1. Ba4 Ga1 Ir1 in C2/c, No. 15: r²SCAN average volume of barium atoms by Bader partitioning 35.6 Å³, average volume of iridium atoms by Bader partitioning 35.9 Å³, average volume of gallium atoms by Bader partitioning 60.2 Å³
2. Hf6CN in P-31c: r²SCAN average volume of hafnium atoms by Bader partitioning 19.3 Å³, average volume of carbon atoms by Bader partitioning 14.2 Å³, average volume of nitrogen atoms by Bader partitioning 11.9 Å³
3. Co1 K2 O2 in P2_1/c, No. 14: r2SCAN+U average volume of potassium atoms by Bader partitioning 20.6 Å³, average volume of cobalt atoms by Bader partitioning 17.8 Å³, average volume of oxygen atoms by Bader partitioning 18.2 Å³
4. PbOs(PO4)2 in C2/m: r²SCAN average volume of lead atoms by Bader partitioning 22.0 Å³, average volume of osmium atoms by Bader partitioning 11.7 Å³, average volume of phosphorus atoms by Bader partitioning 2.9 Å³, average volume of oxygen atoms by Bader partitioning 14.7 Å³
5. Ru3 V1 Y2 in P6_3/mmc, No. 194: r²SCAN average volume of yttrium atoms by Bader partitioning 14.5 Å³, average volume of vanadium atoms by Bader partitioning 11.7 Å³, average volume of ruthenium atoms by Bader partitioning 21.6 Å³
6. C2H2KN9 in P2_1/c, No. 14: r2SCAN+rVV10 average volume of potassium atoms by Bader partitioning 19.4 Å³, average volume of carbon atoms by Bader partitioning 5.1 Å³, average volume of nitrogen atoms by Bader partitioning 14.0 Å³, average volume of hydrogen atoms by Bader partitioning 2.7 Å³
7. Fe1 Hf6 P2 in P-62m, No. 189: r²SCAN average volume of hafnium atoms by Bader partitioning 16.2 Å³, average volume of iron atoms by Bader partitioning 19.2 Å³, average volume of phosphorus atoms by Bader partitioning 22.4 Å³
8. Heusler Fe2CrAl: r²SCAN average volume of iron atoms by Bader partitioning 15.0 Å³, average volume of chromium atoms by Bader partitioning 11.3 Å³, average volume of aluminum atoms by Bader partitioning 7.0 Å³
9. Ga4 Sc1 Zr1 in Imm2, No. 44: r²SCAN average volume of scandium atoms by Bader partitioning 11.9 Å³, average volume of zirconium atoms by Bader partitioning 16.5 Å³, average volume of gallium atoms by Bader partitioning 19.2 Å³
10. Au1 Ga1 La4 N1 in Cmcm, No. 63: r²SCAN average volume of lanthanum atoms by Bader partitioning 25.2 Å³, average volume of gold atoms by Bader partitioning 40.3 Å³, average volume of gallium atoms by Bader partitioning 38.8 Å³, average volume of nitrogen atoms by Bader partitioning 15.1 Å³
11. Co4 Ga3 Ti2 in P-3m1, No. 164: r²SCAN average volume of titanium atoms by Bader partitioning 9.7 Å³, average volume of cobalt atoms by Bader partitioning 13.6 Å³, average volume of gallium atoms by Bader partitioning 13.9 Å³
12. La8 N1 S3 Se4 in R-3m, No. 166: r2SCAN+rVV10 average volume of lanthanum atoms by Bader partitioning 22.8 Å³, average volume of nitrogen atoms by Bader partitioning 18.5 Å³, average volume of selenium atoms by Bader partitioning 32.5 Å³, average volume of sulfur atoms by Bader partitioning 27.4 Å³
13. NaLiCeS3 in P21/m: r²SCAN average volume of sodium atoms by Bader partitioning 9.2 Å³, average volume of lithium atoms by Bader partitioning 4.0 Å³, average volume of cerium atoms by Bader partitioning 18.5 Å³, average volume of sulfur atoms by Bader partitioning 33.4 Å³
14. Np1 Rb2 Sc1 Te4 in P2/m, No. 10: r2SCAN+rVV10 average volume of rubidium atoms by Bader partitioning 29.7 Å³, average volume of scandium atoms by Bader partitioning 12.5 Å³, average volume of neptunium atoms by Bader partitioning 23.8 Å³, average volume of tellurium atoms by Bader partitioning 48.6 Å³
15. Ge2 Hf1 in P6_222, No. 180: r²SCAN average volume of hafnium atoms by Bader partitioning 14.4 Å³, average volume of germanium atoms by Bader partitioning 19.2 Å³
16. C46H26Cl6 in P-1, No. 2: r2SCAN+rVV10 average volume of carbon atoms by Bader partitioning 10.3 Å³, average volume of hydrogen atoms by Bader partitioning 6.8 Å³, average volume of chlorine atoms by Bader partitioning 30.3 Å³
17. Br2 Hg1 I1 K1 in P2_1/m, No. 11: r2SCAN+rVV10 average volume of potassium atoms by Bader partitioning 22.8 Å³, average volume of mercury atoms by Bader partitioning 25.3 Å³, average volume of iodine atoms by Bader partitioning 51.5 Å³, average volume of bromine atoms by Bader partitioning 38.9 Å³
18. C3H3O3F4 in C2/c, No. 15: r2SCAN+rVV10 average volume of carbon atoms by Bader partitioning 4.3 Å³, average volume of hydrogen atoms by Bader partitioning 1.5 Å³, average volume of oxygen atoms by Bader partitioning 17.5 Å³, average volume of fluorine atoms by Bader partitioning 14.4 Å³
19. Co1 N1 Ta3 in P-1, No. 2: r²SCAN average volume of tantalum atoms by Bader partitioning 14.2 Å³, average volume of cobalt atoms by Bader partitioning 15.3 Å³, average volume of nitrogen atoms by Bader partitioning 10.1 Å³
20. As2 Ba2 Eu1 O8 in R-3m, No. 166: r²SCAN average volume of barium atoms by Bader partitioning 22.1 Å³, average volume of europium atoms by Bader partitioning 19.4 Å³, average volume of arsenic atoms by Bader partitioning 7.6 Å³, average volume of oxygen atoms by Bader partitioning 15.0 Å³
21. Gd1 O1 Si1 in R-3m, No. 166: r²SCAN average volume of gadolinium atoms by Bader partitioning 15.9 Å³, average volume of silicon atoms by Bader partitioning 23.1 Å³, average volume of oxygen atoms by Bader partitioning 14.5 Å³
22. Al1 B8 Hf3 in P6/mmm, No. 191: r²SCAN average volume of hafnium atoms by Bader partitioning 11.5 Å³, average volume of aluminum atoms by Bader partitioning 4.3 Å³, average volume of boron atoms by Bader partitioning 9.5 Å³
23. Ag1 Ba6 In1 Pt1 in P312, No. 149: r²SCAN average volume of barium atoms by Bader partitioning 43.7 Å³, average volume of platinum atoms by Bader partitioning 50.4 Å³, average volume of silver atoms by Bader partitioning 57.2 Å³, average volume of indium atoms by Bader partitioning 83.7 Å³
24. Ca1 Sr1 in P4/nmm, No. 129: r²SCAN average volume of strontium atoms by Bader partitioning 44.2 Å³